Simulation summary

Ba2CaTe3 (P-3m1), Ca-site vacancy by r²SCAN+rVV10 with HSE06 band edges -> FWHM at 300 K of the luminescence from electron capture by a centre of charge +2 0.45 eV
Ga19Sn2P15Sb6 (Cm), intermediate pair by PBE0 -> calculated max. energy gap near EF 1.084 eV, calculated energy of the lowest unoccupied state relative to the highest occupied state 1.084 eV